Simulation summary

phonons alone in r²SCAN, at 300 K run on YNiC in No. 131 finished: electron MFP at 300 K from r²SCAN = 20.2 nm
phonons alone in r²SCAN, at 300 K run on ScZr4B4C3 in No. 164 finished: electron MFP at 300 K from r²SCAN = 21.3 nm
phonons alone in r²SCAN, at 300 K run on SmAgBi2 in No. 129 finished: electron MFP at 300 K from r²SCAN = 10.0 nm
phonons alone in r²SCAN, at 300 K run on SmRh3C in No. 221 finished: electron MFP at 300 K from r²SCAN = 38.4 nm